{"formula": "octasulfur monoxide", "sg": "Cmc2_1, no. 36", "xc": "r2SCAN+D4", "cell volume V [Å³]": 935.3, "number of atoms in the cell": 36}
{"formula": "LaTa2Ge2", "sg": "I4/mmm, no. 139", "xc": "r2SCAN meta-GGA", "cell volume V (10 atoms) [Å³]": 207.0, "volume per atom [Å³]": 20.70}
{"formula": "TeSe3O", "sg": "P1", "xc": "DFT (PBEsol)", "cell volume V [Å³]": 239.1, "number of formula units Z": 2}
{"formula": "CsCrF4", "sg": "P-62m, no. 189", "xc": "r2SCAN+rVV10", "cell volume V (18 atoms) [Å³]": 300.6, "volume per atom [Å³]": 16.70}
{"formula": "Sn4CGe3", "sg": "Amm2, no. 38", "xc": "MACE-MPA-0 (machine-learned potential)", "cell volume V (Z = 2) [Å³]": 412.2, "volume per atom [Å³]": 25.77}
{"formula": "Ag2CdGeS4", "sg": "I-4, no. 82", "xc": "r2SCAN+rVV10", "cell volume V (16 atoms) [Å³]": 363.0, "volume per atom [Å³]": 22.69}
{"formula": "CrIr5", "sg": "Cmmm", "xc": "HSE06 hybrid DFT", "cell volume V (Z = 2) [Å³]": 166.4, "volume per atom [Å³]": 13.87}
{"formula": "PtPdGeSi", "sg": "Pmc2_1, no. 26", "xc": "MACE-MPA-0 (machine-learned potential)", "cell volume V [Å³]": 126.2, "number of atoms in the cell": 8}
{"formula": "lithium hydrosulfide", "sg": "Pmc2_1, no. 26", "xc": "r2SCAN+rVV10", "cell volume V (Z = 4) [Å³]": 184.7}
{"formula": "lithium orthothiosilicate", "sg": "Pnma, no. 62", "xc": "r2SCAN meta-GGA", "cell volume V (Z = 4) [Å³]": 652.7}
{"formula": "Ga2AlBi3", "sg": "I-4m2, no. 119", "xc": "MACE-MPA-0 (machine-learned potential)", "cell volume V (12 atoms) [Å³]": 392.8}
{"formula": "Mn3VON3", "sg": "R3m", "xc": "r2SCAN meta-GGA", "cell volume V (hexagonal axes) [Å³]": 284.2, "number of atoms in the cell": 24}
{"formula": "Cs4Li4PoTe3", "sg": "I4mm", "xc": "r2SCAN+rVV10", "cell volume V [Å³]": 842.8, "number of atoms in the cell": 24}
{"formula": "Sn3GeO8", "sg": "Immm, no. 71", "xc": "DFT-LDA", "cell volume V [Å³]": 265.4, "number of formula units Z": 2, "volume per atom [Å³]": 11.06}
{"formula": "PbTi2SnO6", "sg": "Amm2", "xc": "OFR2", "cell volume V (20 atoms) [Å³]": 261.5}
{"formula": "CaSb2O4", "sg": "I4/mmm, no. 139", "xc": "DFT (PBEsol)", "cell volume V [Å³]": 207.8, "number of formula units Z": 2, "volume per atom [Å³]": 14.84}
{"formula": "Ti4Al3", "sg": "P6/mmm, no. 191", "xc": "HSE06 hybrid DFT", "cell volume V (7 atoms) [Å³]": 112.5}
{"formula": "L12 CrPd3", "xc": "PET-OMat-S (machine-learned potential)", "cell volume V (Z = 1) [Å³]": 59.25}
{"formula": "cadmium telluride", "sg": "Pbca, no. 61", "xc": "DFT (PBEsol)", "cell volume V (16 atoms) [Å³]": 576.9}
{"formula": "Ga3BAs4", "sg": "P3m1, no. 156", "xc": "DFT-LDA", "cell volume V (Z = 1) [Å³]": 159.3, "volume per atom [Å³]": 19.91}
{"formula": "Ba2As2TeO9", "sg": "P-1, no. 2", "xc": "r2SCAN meta-GGA", "cell volume V (28 atoms) [Å³]": 463.7}
{"formula": "IrRh2S8", "sg": "P-1, no. 2", "xc": "PET-MAD-S 1.6 (machine-learned potential)", "cell volume V (Z = 1) [Å³]": 182.9}
{"formula": "titanium tritelluride", "sg": "P2_1/m, no. 11", "xc": "rev-vdW-DF2", "cell volume V [Å³]": 215.3, "number of atoms in the cell": 8}
{"formula": "Sc3AlGe2Se2", "sg": "I4/mmm, no. 139", "xc": "DFT (PBEsol)", "cell volume V (Z = 2) [Å³]": 317.6, "volume per atom [Å³]": 19.85}
{"formula": "ordered Ta0.8Nb0.2", "sg": "P-1, no. 2", "xc": "r2SCAN meta-GGA", "cell volume V [Å³]": 90.33, "number of atoms in the cell": 5}
{"formula": "CoBeAl", "sg": "I4mm", "xc": "r2SCAN meta-GGA", "cell volume V [Å³]": 62.52, "number of atoms in the cell": 6, "volume per atom [Å³]": 10.42}
{"formula": "Pb2BiI", "sg": "R-3m", "xc": "MACE-MPA-0 (machine-learned potential)", "cell volume V (hexagonal axes) [Å³]": 469.9, "number of atoms in the cell": 12, "volume per atom [Å³]": 39.16}
{"formula": "MoTlOCl4", "sg": "C2, no. 5", "xc": "r2SCAN+rVV10", "cell volume V (14 atoms) [Å³]": 329.5}
{"formula": "CuAuSe2", "sg": "C2/m", "xc": "r2SCAN+rVV10", "cell volume V [Å³]": 164.7, "number of atoms in the cell": 8}
{"formula": "L10 FeNi", "sg": "P4/mmm, no. 123", "xc": "PET-OMat-S (machine-learned potential)", "cell volume V (2 atoms) [Å³]": 22.39}
{"formula": "AlAcO3", "sg": "Pm-3m", "xc": "r2SCAN meta-GGA", "cell volume V (Z = 1) [Å³]": 57.65}
{"formula": "CaCd2P2", "sg": "P-3m1, no. 164", "xc": "PBE+D3(BJ)", "cell volume V [Å³]": 108.9, "number of formula units Z": 1}